Computed values

[r2SCAN+rVV10] Tl3PO3S in P63: unit-cell volume (Z = 2) = 346.9 Å³